First-principles data

NiTiTaO6 (P4_2nm) | r²SCAN+U | electron occupation of the 2p subshell per oxygen atom 4.9 | occupied O 2p band centre relative to the VBM -2.88 eV
Chevrel-phase CeMo6Se8 | r²SCAN | electron occupation of the 5d subshell per cerium atom 1.7 | electron occupation of the 4f subshell per cerium atom 1.3 | mean energy of the filled cerium 4f states measured from the Fermi level -0.58 eV | electron occupation of the 4d subshell per molybdenum atom 5.2 | mean energy of the filled molybdenum 4d states measured from the Fermi level -2.46 eV | electron occupation of the 4p subshell per selenium atom 4.4
Sr3AcV2O8 (C2) | r²SCAN+U | electron occupation of the 6d subshell per actinium atom 1.2 | occupied Ac 6d band centre relative to the VBM -4.40 eV | electron occupation of the 5f subshell per actinium atom 0.4 | occupied Ac 5f band centre relative to the VBM -3.89 eV | electron occupation of the 3d subshell per vanadium atom 3.0 | occupied V 3d band centre relative to the VBM -3.64 eV
K3La2YS6 (C2/m) | r²SCAN+rVV10 | electron occupation of the 3p subshell per sulfur atom 4.9 | occupied S 3p band centre relative to the VBM -1.08 eV
La2CoInBi (P4/mmm) | r²SCAN+rVV10 | electron occupation of the 6p subshell per bismuth atom 3.6 | mean energy of the filled bismuth 6p states measured from the Fermi level -2.20 eV
MnPdCu14 (Amm2) | r²SCAN | electron occupation of the 3d subshell per manganese atom 5.6 | mean energy of the filled manganese 3d states measured from the Fermi level -3.41 eV | electron occupation of the 4d subshell per palladium atom 9.5 | mean energy of the filled palladium 4d states measured from the Fermi level -3.59 eV | electron occupation of the 3d subshell per copper atom 9.8 | mean energy of the filled copper 3d states measured from the Fermi level -2.98 eV
Yb4OCl6 (P63mc) | r²SCAN | electron occupation of the 5d subshell per ytterbium atom 0.9 | occupied Yb 5d band centre relative to the VBM -6.70 eV | electron occupation of the 4f subshell per ytterbium atom 13.9 | occupied Yb 4f band centre relative to the VBM -0.17 eV | electron occupation of the 2p subshell per oxygen atom 4.9 | occupied O 2p band centre relative to the VBM -5.34 eV
C5H12N8O8 (I-4) | r²SCAN+rVV10 | electron occupation of the 2p subshell per nitrogen atom 2.6 | occupied N 2p band centre relative to the VBM -5.87 eV
LiGdOS (P4/nmm) | r²SCAN | electron occupation of the 3p subshell per sulfur atom 5.1 | occupied S 3p band centre relative to the VBM -1.34 eV
SrAu2Ga2Sn (P-3m1) | r²SCAN | electron occupation of the 5d subshell per gold atom 9.6 | mean energy of the filled gold 5d states measured from the Fermi level -5.01 eV | electron occupation of the 4s subshell per gallium atom 1.5 | mean energy of the filled gallium 4s states measured from the Fermi level -6.13 eV | electron occupation of the 4p subshell per gallium atom 2.3 | mean energy of the filled gallium 4p states measured from the Fermi level -3.16 eV
MgWNi14 (P4/mmm) | r²SCAN | electron occupation of the 5d subshell per tungsten atom 5.1 | mean energy of the filled tungsten 5d states measured from the Fermi level -3.71 eV | electron occupation of the 3d subshell per nickel atom 8.8 | mean energy of the filled nickel 3d states measured from the Fermi level -2.23 eV
MgZr2O5 (Cmcm) | r²SCAN | electron occupation of the 4d subshell per zirconium atom 1.8 | occupied Zr 4d band centre relative to the VBM -2.73 eV | electron occupation of the 2p subshell per oxygen atom 5.0 | occupied O 2p band centre relative to the VBM -1.73 eV